First-principles data

[r²SCAN] hexagonal Nb4InC2Bi (space group P-6m2, No. 187): plasma frequency = 4.26 eV, rms Fermi velocity ⟨v_F²⟩^(1/2) = 5.11 ×10⁵ m/s, ρλ = 15.0 ×10⁻¹⁶ Ω m², lowest Drude plasma frequency = 2.57 eV, largest principal plasma frequency = 4.90 eV, resistivity–mean free path product along the best axis = 11.7 ×10⁻¹⁶ Ω m²
[r²SCAN] rhombohedral IrPrH6 (space group R-3m, No. 166): calculated density = 7.68 g/cc, ΔE vs. competing phases = -78 meV per atom
[r2SCAN+rVV10] monoclinic C4H14Cl2N2 (space group P21/c, No. 14): effective hole mass along a direction tilted 15° from the c axis = 1.0 m_0, m_h at 15° to the (100) plane normal = 4.6 m_0, b-axis hole mass m_h,b = 4.9 m_0
[GGA-PBEsol] Ni3AgCu4In4 (space group P3m1): density of states within about 0.4 eV of the Fermi energy = 0.454 states/eV per atom
[MACE-MPA-0 (machine-learned potential)] rhombohedral LaBaNO (space group R3m, No. 160): lowest Γ-point phonon frequency excluding acoustic modes (imaginary reported as negative) = 54.15 1/cm
[r2SCAN+rVV10] trigonal Ba2PoI2 (space group P-3m1, No. 164): formation energy = -1.95 eV/atom
[r²SCAN] tetragonal Sn4Ga4Sr (space group P42/nmc, No. 137): CIELAB lightness = 90, CIELAB red-green coordinate a* = 0.00, color parameter b* = 0.00, CIE 1976 a,b chroma = 0.00
[r²SCAN] tetragonal Rh2TaTi (space group P4/mmm, No. 123): ρλ along the worst axis = 27.6 ×10⁻¹⁶ Ω m²
[TM] C38-type manganese aluminum germanide, point defect Cu_Mn, 1-in-8 replacement (remark: doubtful: it includes the strain energy of another functional's geometry): substitution energy E_sub = 1.06 eV
[r2SCAN+rVV10] trigonal HgYNaCl6 (space group P-31c, No. 163): V_zz at the Cl nucleus = -7.40 ×10²¹ V/m², electric field gradient asymmetry η at the chlorine nucleus = 0.85, absolute value of the nuclear quadrupole coupling constant of chlorine = 14.6 MHz, highest Cl NQR frequency = 8.14 MHz
[r²SCAN] FeCo2 (space group P4/mmm): median-to-maximum ratio of the plasma frequencies along the three principal axes = 1, fraction of incident solar radiation absorbed by a flat surface = 35 %, light transmittance τ_v of a layer of thickness 200 nm under daylight illumination = 0.00 %, plasmonic quality factor −ε_1/ε_2 at 555 nm = 0.00, reflectance R at λ = 555 nm = 50 %, difference in reflectivity between polarization directions at a wavelength of 555 nm = 0 points
[r2SCAN+rVV10 shifted to the HSE06 gap] monoclinic Cu3Se2O6Br2 (space group C2/m, No. 12): absorption threshold for vertical transitions at α = 1 μm⁻¹ = 2.96 eV, calculated absorption onset relative to the band gap = 0.24 eV, absorption threshold for vertical transitions at α = 10 μm⁻¹ = 3.02 eV, optical absorption coefficient for vertical transitions at a wavelength of 589 nm = 0.00 per μm, ideal solar cell efficiency for a 0.5 μm thick absorber with direct absorption only = 4.9 %
[r²SCAN] Sc2CrRu5B2 (space group P4/mbm): total magnetic moment per atom = 0.00 μB/atom
[HSE] CaSn2O2(PO4)2 (space group Fddd): calculated direct band gap = 4.47 eV, bandgap calculated with spin–orbit coupling (SOC) = 4.44 eV, calculated minimum vertical band gap in the presence of SOC = 4.48 eV
[r²SCAN] hexagonal Al3RhCo2Hf3 (space group P-62m, No. 189): DOS at the Fermi level (SOC included) = 0.52 per eV per atom, E_coh with spin-orbit coupling = 5.46 eV/atom
[r2SCAN+rVV10] amorphous Bi40Al34Hf26 oxide (remark: a learned potential made the glass): mass density (ρ) = 7.431 g/cc, modulus of elasticity = 83.510 GPa, average cation coordination number = 5.216, bond length averaged over all bonds = 2.091 Å, energy of formation = -2.629 eV/atom